First-principles data

r²SCAN+U predicts that Cs2MnZr3O8 (R3m) has a cell volume (hexagonal axes) of 787.9 Å³ and a number of formula units Z of 3.